{"compound": "Co4CsCu3Mn2O12", "space_group": "No. 12", "method": "r2SCAN+U", "formation energy of a 5 nm particle [eV per atom]": -1.296}